MgInAlO₄ (R3m, No. 160), +2% uniaxial strain along [0001]
functional: HSE06
theoretical smallest direct gap: 4.462 eV

BiN2F5 (Immm), +1.5% biaxial strain in the (100) plane
functional: LDA
theoretical smallest direct gap: 2.486 eV

YAl2Ga2N5 (R3m), on the lattice of ScAl2Ga2N5
functional: MGGAC
theoretical smallest direct gap: 2.909 eV

Al₅N₃P₂ (R3m, No. 160)
functional: HISS
remark: doubtful
theoretical smallest direct gap: 0.610 eV

KAgSe (P6₃/mmc, No. 194)
functional: r²SCAN0
theoretical smallest direct gap: 1.964 eV

SrHfGe₂O₆ (F4̄3m, No. 216), on the lattice of SrHfPb2O6
functional: HSE06
theoretical smallest direct gap: 3.132 eV

ZrSnSi₂O₈ (I4̄, No. 82), -1.5% biaxial strain in the (001) plane
functional: r2SCAN
theoretical smallest direct gap: 3.880 eV

ilmenite-type zinc metatitanate
functional: evGW@r²SCAN
theoretical smallest direct gap: 6.186 eV
experiment: band gap = 3.1 eV